Calculated properties

Al1 Fe3 Rh4 (Pmmm, No. 47) by DFT-r2SCAN -> main component V_zz of the EFG tensor at Al 0.38 ×10²¹ V/m², η_Q(Al) 0.35, Al quadrupolar coupling constant C_Q (absolute value) 1.35 MHz, highest Al NQR frequency 0.396 MHz
Ag1 Cu2 S4 Ti1 (I-42m, No. 121) by DFT-r2SCAN -> 400–700 nm absorption cross section per volume of a sphere in water in the small-particle limit 10 μm²/μm³, 700–1350 nm absorption cross section per volume of a sphere in water in the small-particle limit 6.3 μm²/μm³
kappa-Ga2O3 by GW (G0W0 from r2SCAN) -> calculated band gap E_g 4.96 eV; vs observed: band gap 4.9 eV (κ)
Al2 Nb6 Ni1 (P-62m, No. 189) by DFT-r2SCAN -> reflectance at a wavelength of 450 nm 54 %, reflectance at a wavelength of 550 nm 57 %, reflectance at a wavelength of 633 nm 59 %, reflectance at a wavelength of 650 nm 59 %